Computed values

r²SCAN gives SrCaPtAl (R3m) a unit-cell volume (hexagonal axes, 12 atoms) of 380.3 Å³ and a volume per atom of 31.69 Å³.
PBEsol gives tetragonal Ru2NiCuAl2 (P4mm, No. 99) a unit-cell volume (Z = 2) of 149.8 Å³ and a volume per atom of 12.48 Å³.
r²SCAN predicts that tetragonal Ba2InO3Cl (P4/nmm, No. 129) has a unit-cell volume of 270.6 Å³, a number of formula units Z of 2 and a volume per atom of 19.33 Å³.
r2SCAN+rVV10 predicts that orthorhombic Cs2Th2Se5 (Cmce, No. 64) has a unit-cell volume (Z = 4) of 1165 Å³ and a volume per atom of 32.35 Å³.
r²SCAN predicts that monoclinic LiSrAlF6 (P2_1/c, No. 14) has a unit-cell volume of 428.8 Å³ and a number of atoms in the cell of 36.
MACE-MPA-0 (machine-learned potential) gives hexagonal DyZnSi (P-6m2, No. 187) a unit-cell volume of 59.11 Å³ and a number of atoms in the cell of 3.
r2SCAN+rVV10 gives monoclinic Ni3Te2 (C2/m, No. 12) a unit-cell volume (10 atoms) of 180.0 Å³.
HSE06 predicts that tetragonal Ga2GeSe (I-42d, No. 122) has a unit-cell volume of 384.1 Å³ and a number of formula units Z of 4.